Simulation summary

DFT (PBEsol) run on Tl3TaSe4 [I-43m] finished: cell volume V = 476.6 Å³, number of atoms in the cell = 16
DFT (PBEsol) run on AuK4RbP2 [R-3m] finished: conventional cell volume (hexagonal axes, 24 atoms) = 717.1 Å³
r2SCAN meta-GGA run on Ca2MgS3 [Immm] finished: unit cell volume = 256.2 Å³, number of atoms in the cell = 12, volume per atom = 21.35 Å³
EAM (force field) run on PtW5 [Cmmm] (remark: doubtful: it relaxed to a cell whose proportions differ from the given one's by over 8%) finished: unit-cell volume = 192.9 Å³, number of formula units Z = 2
DFT (PBEsol) run on Mg7S5Se2 [R-3m] finished: unit cell volume (hexagonal axes, 42 atoms) = 762.4 Å³
r2SCAN meta-GGA run on CuAl [P4/mmm] finished: unit cell volume (2 atoms) = 26.21 Å³
PET-OMAD-S (machine-learned potential) run on ZnAlGa2Sc12 [Imm2] finished: unit-cell volume = 654.8 Å³, number of atoms in the cell = 32
PET-OMAD-S (machine-learned potential) run on reidite (ZrSiO4) finished: conventional cell volume = 234.6 Å³, number of atoms in the cell = 24
vdW-DF-cx run on K2CrO4 [Pnma] finished: unit-cell volume = 466.8 Å³, number of formula units Z = 4
r2SCAN meta-GGA run on GaRbO2 [C2/c] finished: unit cell volume (16 atoms) = 308.6 Å³
r2SCAN meta-GGA run on MgZrN2 [R-3m] finished: unit cell volume (hexagonal axes, Z = 3) = 137.3 Å³
r2SCAN meta-GGA run on AgPdY2 [Fm-3m] finished: unit cell volume = 361.2 Å³, number of atoms in the cell = 16
r2SCAN meta-GGA run on BeNiFe14V4Ti4Si8 [F-43m] finished: unit cell volume (128 atoms) = 1448 Å³, volume per atom = 11.31 Å³
r2SCAN meta-GGA run on RuGe [Pm-3m] finished: unit cell volume (Z = 1) = 27.26 Å³
DFT (PBEsol) run on Hf3ZrW2Si6C12 [P31m] finished: unit cell volume = 299.4 Å³, number of formula units Z = 1
DFT (PBEsol) run on AuP2I [Pmma] finished: unit-cell volume = 187.8 Å³, number of atoms in the cell = 8